crystal; symmetry; theory; plasma frequency ω_p along a [eV]; b-axis plasma energy ħω_p [eV]; ω_p (E ∥ c) [eV]; plasma frequency maximized over polarization directions [eV]
Hg-Zn-Al compound HgZn2Al2; Immm; r2SCAN+rVV10; 8.06; 10.21; 10.03; 10.21
In3Te2Se2; C2/m; r2SCAN+rVV10; 2.56; 3.77; 3.93; 3.93